Calculated properties

With PET-OMat-S (machine-learned potential), we obtain for the (10-10) surface of CuMgP [P-62m] (16.3 Å thick) a specific surface energy of 1.0 J m-2.

With r²SCAN+rVV10, we obtain for the (110) surface of Yb3SiO [Pnma] a specific surface energy of 1.4 J m-2.

With PET-OMAD-S (machine-learned potential), we obtain for the (001) surface of CaLaSe2 [I41/amd] (8.9 Å film) a specific surface energy of 0.4 J m-2.

With DFT (r2SCAN), we obtain for the (10-11) surface of Sn3Co2Te3 [R-3] (terminated by a half-occupied layer of Sn2Te2, with SnTe2 beneath) a specific surface energy of 0.9 J m-2.

With DFT (r2SCAN), we obtain for the (1 1 0) surface of IrCuSiS4 [Imma] (terminated by a half-occupied layer of Cu, with 2 S beneath) a specific surface energy of 0.8 J m-2.

Calculations on the (11-20) surface of CuCaAs [P-6m2] (4.1 Å thick) with hybrid DFT (HSE06) (remark: doubtful: it includes the strain energy of another functional's geometry) yield a specific surface energy of 0.9 J m-2.

With DFT (r2SCAN), we obtain for the (11-20) surface of Cd4Te3S [R3m] a specific surface energy of 0.2 J m-2.

Calculations on the (1 0 3) surface of Mn2PrSi2 [I4/mmm] (Mn-terminated, with Si beneath) with DFT (r2SCAN) yield a specific surface energy of 1.2 J m-2.

With DFT (r2SCAN), we obtain for the (1 1 1) surface of cubic Laves phase Mg2La (terminated by a half-occupied layer of Mg, with La beneath) a specific surface energy of 1.0 J m-2.

Calculations on the (10-12) surface of MgAu2Ga [P63/mmc] with r²SCAN+rVV10 yield a specific surface energy of 1.2 J m-2.

Calculations on the (1 1 0) surface of PtNi2CoSi8 [P4/mmm] (spin-restricted) with DFT (r2SCAN) yield a specific surface energy of 1.4 J m-2.

With DFT (r2SCAN), we obtain for the (11-20) surface of w-BN [P63mc] a specific surface energy of 2.4 J m-2.

With DFT (r2SCAN), we obtain for the (1 1 0) surface of HgCuAgSiS4 [I-4] a specific surface energy of 0.5 J m-2.

Calculations on the (110) surface of In2BiSb [P2/m] with r²SCAN+rVV10 yield a specific surface energy of 0.5 J m-2.

With DFT (r2SCAN), we obtain for the (110) surface of Ag2FeGeSe4 [Pmn21] (ending in Fe over Se) a specific surface energy of 0.2 J m-2.

Calculations on the (103) surface of SrPd2Al5 [Immm] (ending in Pd over 2 Al) with DFT (r2SCAN) yield a specific surface energy of 1.1 J m-2.

Calculations on the (1 1 0) surface of trirutile Ta2ZnO6 with DFT (r2SCAN) yield a specific surface energy of 0.9 J m-2.

With r²SCAN+rVV10, we obtain for the (0 1 1) surface of InKSb4 [Pnma] a specific surface energy of 0.5 J m-2.

Calculations on the (1 0 2) surface of Cd4PoSe3 [I-42m] with DFT (r2SCAN) yield a specific surface energy of 0.3 J m-2.

Calculations on the (1 0 1) surface of SnTaHf [I4/mmm] (terminated by a half-occupied layer of Ta, with Sn beneath) with DFT (r2SCAN) yield a specific surface energy of 2.2 J m-2.

With DFT (r2SCAN), we obtain for the (3 0 2) surface of Ga2Au2Ba [Pnma] a specific surface energy of 0.7 J m-2.

With DFT (r2SCAN), we obtain for the (0 0 1) surface of Zr3C2Bi3 [C2/m] (remark: perhaps lowered by a distortion) a specific surface energy of 0.1 J m-2.

With DFT (r2SCAN), we obtain for the (2 1 0) surface of Hf2N [P42/mnm] a specific surface energy of 2.2 J m-2.

Calculations on the (21-31) surface of NF3 [R3m] with DFT (r2SCAN) yield a specific surface energy of 0.0 J m-2.